r2SCAN with spin–orbit coupling predicts that electrons in the conduction band of YAg₂ScO₄ (space group P3̄m1) has a Seebeck coefficient at 600 K (doping 1e+18 per cm³) of -542 μV/K, a Seebeck coefficient at 600 K (doping 1e+19 per cm³) of -345 μV/K and a Seebeck coefficient at 600 K (doping 1e+20 per cm³) of -161 μV/K.

HSE06 with spin–orbit coupling gives electrons in Ca5Al2Sb6 (space group Pbam) a Seebeck coefficient at 600 K (doping 1e+18 per cm³) of -425 μV/K, a Seebeck coefficient at 600 K (doping 1e+19 per cm³) of -349 μV/K, a Seebeck coefficient at 600 K (doping 1e+20 per cm³) of -160 μV/K and a Seebeck coefficient at 600 K (doping 1e+21 per cm³) of -27 μV/K.

HSE06 with spin–orbit coupling predicts that p-type conduction in Th₂O(PO₄)₂ (space group Cmce) has a Seebeck coefficient at 600 K (doping 1e+18 per cm³) of 728 μV/K, a Seebeck coefficient at 600 K (doping 1e+19 per cm³) of 530 μV/K, a Seebeck coefficient at 600 K (doping 1e+20 per cm³) of 334 μV/K and a Seebeck coefficient at 600 K (doping 1e+21 per cm³) of 154 μV/K.

r2SCAN with spin–orbit coupling gives p-type conduction in SnTaNbO₆ (space group Cm) a Seebeck coefficient at 600 K (doping 1e+18 per cm³) of 765 μV/K, a Seebeck coefficient at 600 K (doping 1e+19 per cm³) of 567 μV/K, a Seebeck coefficient at 600 K (doping 1e+20 per cm³) of 369 μV/K and a Seebeck coefficient at 600 K (doping 1e+21 per cm³) of 175 μV/K.

HSE06 with spin–orbit coupling gives electrons in the conduction band of MoTe₂ (space group P6̄m2) a Seebeck coefficient at 600 K (doping 1e+18 per cm³) of -689 μV/K, a Seebeck coefficient at 600 K (doping 1e+19 per cm³) of -491 μV/K, a Seebeck coefficient at 600 K (doping 1e+20 per cm³) of -296 μV/K and a Seebeck coefficient at 600 K (doping 1e+21 per cm³) of -126 μV/K.

HSE06 with spin–orbit coupling predicts that electrons in the conduction band of ZrP₂S₆ (space group P4₂/m) has a Seebeck coefficient at 600 K (doping 1e+18 per cm³) of -569 μV/K, a Seebeck coefficient at 600 K (doping 1e+19 per cm³) of -372 μV/K, a Seebeck coefficient at 600 K (doping 1e+20 per cm³) of -189 μV/K and a Seebeck coefficient at 600 K (doping 1e+21 per cm³) of -75 μV/K.

r2SCAN with spin–orbit coupling predicts that electrons in the conduction band of Bi₄Te₃Se₃ (space group R3m) (remark: The undoped crystal's own electrons and holes change the coefficient by 10 μV/K or more up to 10¹⁹ per cm³ at 300 K, up to 10¹⁹ at 600 K and up to 10²⁰ at 900 K, and the second set's often at heavier doping and lower temperature too. Those values, of which some even have their sign reversed, hang on the gap, and on giving electrons and holes the same relaxation time. r2SCAN usually makes a gap too narrow. HSE06 gives these bands a gap of 0.17 eV) has a Seebeck coefficient at 600 K (doping 1e+20 per cm³) of -100 μV/K.

HSE06 with spin–orbit coupling predicts that p-type conduction in CuP₄N₇ (space group Pmn2₁) has a Seebeck coefficient at 600 K (doping 1e+18 per cm³) of 767 μV/K, a Seebeck coefficient at 600 K (doping 1e+19 per cm³) of 568 μV/K, a Seebeck coefficient at 600 K (doping 1e+20 per cm³) of 370 μV/K and a Seebeck coefficient at 600 K (doping 1e+21 per cm³) of 170 μV/K.

HSE06 with spin–orbit coupling predicts that p-type conduction in BiTaF₈ (space group P2₁/m) (remark: The holes are so heavy that they may hop rather than move in bands, which the calculation assumes) has a Seebeck coefficient at 600 K (doping 1e+18 per cm³) of 792 μV/K, a Seebeck coefficient at 600 K (doping 1e+19 per cm³) of 593 μV/K, a Seebeck coefficient at 600 K (doping 1e+20 per cm³) of 395 μV/K and a Seebeck coefficient at 600 K (doping 1e+21 per cm³) of 200 μV/K.

HSE06 with spin–orbit coupling predicts that electrons in the conduction band of GeO (space group Pca2₁) has a Seebeck coefficient at 600 K (doping 1e+18 per cm³) of -715 μV/K, a Seebeck coefficient at 600 K (doping 1e+19 per cm³) of -517 μV/K, a Seebeck coefficient at 600 K (doping 1e+20 per cm³) of -323 μV/K and a Seebeck coefficient at 600 K (doping 1e+21 per cm³) of -152 μV/K.

HSE06 with spin–orbit coupling gives electrons in the conduction band of InGa₂AlO₆ (space group C2/c) a Seebeck coefficient at 600 K (doping 1e+18 per cm³) of -428 μV/K, a Seebeck coefficient at 600 K (doping 1e+19 per cm³) of -236 μV/K and a Seebeck coefficient at 600 K (doping 1e+20 per cm³) of -82 μV/K.

r2SCAN with spin–orbit coupling gives p-type conduction in ZnTe (space group Cmcm) (remark: The undoped crystal's own electrons and holes change the coefficient by 10 μV/K or more up to 10²¹ per cm³ at 300 K, up to 10²¹ at 600 K and up to 10²¹ at 900 K, and the second set's often at heavier doping and lower temperature too. Those values hang on the overlap, and on giving electrons and holes the same relaxation time. r2SCAN can close a real gap) a Seebeck coefficient at 600 K (doping 1e+18 per cm³) of 16 μV/K, a Seebeck coefficient at 600 K (doping 1e+19 per cm³) of 16 μV/K, a Seebeck coefficient at 600 K (doping 1e+20 per cm³) of 16 μV/K and a Seebeck coefficient at 600 K (doping 1e+21 per cm³) of 14 μV/K.

HSE06 with spin–orbit coupling predicts that electrons in Ca2InAlS5 (space group Cmc21) has a Seebeck coefficient at 600 K (doping 1e+18 per cm³) of -644 μV/K, a Seebeck coefficient at 600 K (doping 1e+19 per cm³) of -446 μV/K, a Seebeck coefficient at 600 K (doping 1e+20 per cm³) of -250 μV/K and a Seebeck coefficient at 600 K (doping 1e+21 per cm³) of -83 μV/K.

HSE06 with spin–orbit coupling predicts that p-type conduction in MgCdTe₂ (space group P3m1) has a Seebeck coefficient at 600 K (doping 1e+18 per cm³) of 564 μV/K, a Seebeck coefficient at 600 K (doping 1e+19 per cm³) of 370 μV/K, a Seebeck coefficient at 600 K (doping 1e+20 per cm³) of 196 μV/K and a Seebeck coefficient at 600 K (doping 1e+21 per cm³) of 63 μV/K.

r2SCAN with spin–orbit coupling predicts that p-type conduction in Ba₂CaUO₆ (space group P2₁/c) has a Seebeck coefficient at 600 K (doping 1e+18 per cm³) of 784 μV/K, a Seebeck coefficient at 600 K (doping 1e+19 per cm³) of 586 μV/K, a Seebeck coefficient at 600 K (doping 1e+20 per cm³) of 387 μV/K and a Seebeck coefficient at 600 K (doping 1e+21 per cm³) of 185 μV/K.

r2SCAN with spin–orbit coupling gives p-type conduction in WSe₂ (space group P6₃mc) (remark: The undoped crystal's own electrons and holes change the coefficient by 10 μV/K or more up to 10¹⁸ per cm³ at 900 K, and the second set's often at heavier doping and lower temperature too. Those values hang on the gap, and on giving electrons and holes the same relaxation time. r2SCAN usually makes a gap too narrow. HSE06 gives these bands a gap of 1.46 eV) a Seebeck coefficient at 600 K (doping 1e+18 per cm³) of 603 μV/K, a Seebeck coefficient at 600 K (doping 1e+19 per cm³) of 406 μV/K, a Seebeck coefficient at 600 K (doping 1e+20 per cm³) of 222 μV/K and a Seebeck coefficient at 600 K (doping 1e+21 per cm³) of 75 μV/K.

r2SCAN with spin–orbit coupling predicts that electrons in the conduction band of cation-ordered wurtzite Zn₃WN₄ has a Seebeck coefficient at 600 K (doping 1e+18 per cm³) of -763 μV/K, a Seebeck coefficient at 600 K (doping 1e+19 per cm³) of -565 μV/K, a Seebeck coefficient at 600 K (doping 1e+20 per cm³) of -369 μV/K and a Seebeck coefficient at 600 K (doping 1e+21 per cm³) of -185 μV/K.

r2SCAN with spin–orbit coupling gives electrons in the conduction band of Sr₂Pd₃P₃ (space group Immm) (remark: The undoped crystal's own electrons and holes change the coefficient by 10 μV/K or more up to 10²¹ per cm³ at 300 K, up to 10²¹ at 600 K and up to 10²¹ at 900 K, and the second set's often at heavier doping and lower temperature too. Those values hang on the overlap, and on giving electrons and holes the same relaxation time. r2SCAN can close a real gap) a Seebeck coefficient at 600 K (doping 1e+21 per cm³) of -2 μV/K.

HSE06 with spin–orbit coupling gives electrons in BaZnCl4 (space group Pbcn) a Seebeck coefficient at 600 K (doping 1e+18 per cm³) of -486 μV/K, a Seebeck coefficient at 600 K (doping 1e+19 per cm³) of -291 μV/K, a Seebeck coefficient at 600 K (doping 1e+20 per cm³) of -123 μV/K and a Seebeck coefficient at 600 K (doping 1e+21 per cm³) of -60 μV/K.

HSE06 with spin–orbit coupling predicts that electrons in the conduction band of α-quartz SiO₂ (space group P3₂21) has a Seebeck coefficient at 600 K (doping 1e+18 per cm³) of -493 μV/K, a Seebeck coefficient at 600 K (doping 1e+19 per cm³) of -297 μV/K and a Seebeck coefficient at 600 K (doping 1e+20 per cm³) of -123 μV/K.

r2SCAN with spin–orbit coupling gives p-type conduction in Sr₃As₂ (space group Pnma) (remark: The undoped crystal's own electrons and holes change the coefficient by 10 μV/K or more up to 10¹⁸ per cm³ at 900 K, and the second set's often at heavier doping and lower temperature too. Those values hang on the gap, and on giving electrons and holes the same relaxation time. r2SCAN usually makes a gap too narrow) a Seebeck coefficient at 600 K (doping 1e+18 per cm³) of 624 μV/K, a Seebeck coefficient at 600 K (doping 1e+19 per cm³) of 428 μV/K, a Seebeck coefficient at 600 K (doping 1e+20 per cm³) of 242 μV/K and a Seebeck coefficient at 600 K (doping 1e+21 per cm³) of 95 μV/K.

r2SCAN with spin–orbit coupling predicts that holes in GeS (space group P4/nmm) (remark: The undoped crystal's own electrons and holes change the coefficient by 10 μV/K or more up to 10¹⁸ per cm³ at 900 K, and the second set's often at heavier doping and lower temperature too. Those values hang on the gap, and on giving electrons and holes the same relaxation time. r2SCAN usually makes a gap too narrow. HSE06 gives these bands a gap of 1.13 eV) has a Seebeck coefficient at 600 K (doping 1e+18 per cm³) of 552 μV/K, a Seebeck coefficient at 600 K (doping 1e+19 per cm³) of 359 μV/K, a Seebeck coefficient at 600 K (doping 1e+20 per cm³) of 198 μV/K and a Seebeck coefficient at 600 K (doping 1e+21 per cm³) of 81 μV/K.

HSE06 with spin–orbit coupling predicts that electrons in the conduction band of Y₂Ag₂TeSe₃ (space group Cm) has a Seebeck coefficient at 600 K (doping 1e+18 per cm³) of -524 μV/K, a Seebeck coefficient at 600 K (doping 1e+19 per cm³) of -329 μV/K, a Seebeck coefficient at 600 K (doping 1e+20 per cm³) of -158 μV/K and a Seebeck coefficient at 600 K (doping 1e+21 per cm³) of -79 μV/K.

r2SCAN with spin–orbit coupling predicts that electrons in the conduction band of litharge (PbO) has a Seebeck coefficient at 600 K (doping 1e+18 per cm³) of -511 μV/K, a Seebeck coefficient at 600 K (doping 1e+19 per cm³) of -314 μV/K and a Seebeck coefficient at 600 K (doping 1e+20 per cm³) of -136 μV/K.